{"formula": "Ga4Te3Se", "sg": "P-6m2, hexagonal", "xc": "PBE+D3(BJ)", "unit cell volume [Å³]": 458.3, "number of formula units Z": 2, "volume per atom [Å³]": 28.64}
{"formula": "K2Zn(NH2)4 (potassium ammonozincate)", "sg": "P21/c, monoclinic", "xc": "DFT-r2SCAN", "unit cell volume [Å³]": 648.0, "number of atoms in the cell": 60}